Compound  Space group  Method  Remark  Bulk modulus [GPa]
Cu2AgSn4  R-3m  r2SCAN  -  74
Zr3PtAl3  Cmcm  r2SCAN  -  129
RhPt5  C2/m  r2SCAN  -  256
Dy2CuGa  P4/mmm  SevenNet-l3i5 (machine-learned potential)  not the ground state  70
TaNb5Mo6  Immm  r2SCAN  -  229
In5N4Sb  I-4  PET-OMat-S (machine-learned potential)  -  89
BP3N6  P21/c  r2SCAN  -  188
Mg2CdAs2  Fdd2  r2SCAN+rVV10  -  56